Simulation summary

Formula  Symmetry  Theory  Unit-cell volume (Z = 1) [Å³]
CaRhO6I  P312  AM05  117.0